Computed values

Calculations on the Fe₅Ni₇(113) surface in P4/mmm, #123 with r2SCAN yield a ΔE_ads of undissociated H₂S at the r²SCAN level of -0.64 eV.